Calculated properties

Co3PdSi4 in R3 was studied in GFN1-xTB (tight binding), where its cell volume (hexagonal axes, Z = 3) equals 294.9 Å³. B8FeMn in #10 was studied in SevenNet-0 (machine-learned potential), where its unit cell volume (10 atoms) equals 72.06 Å³ and its volume per atom equals 7.207 Å³. AlBP2 in P3m1 was studied in r2SCAN+D3(BJ), where its cell volume V (4 atoms) equals 63.00 Å³ and its volume per atom equals 15.75 Å³. CGeSn in #156 was studied in r²SCAN, where its unit-cell volume (6 atoms) equals 125.9 Å³ and its volume per atom equals 20.98 Å³.